| Crystal | Method | Remark | Material density [g/cm3] | Young's modulus [GPa] | Mean number of nearest neighbours around a cation | Average bond length d_avg [Å] | ΔE_f [eV/atom] |
|---|---|---|---|---|---|---|---|
| amorphous Hf62Si26Y12 oxynitride with 40% N | r²SCAN+rVV10 | a learned potential made the glass | 7.714 | 145.862 | 5.493 | 2.082 | -2.707 |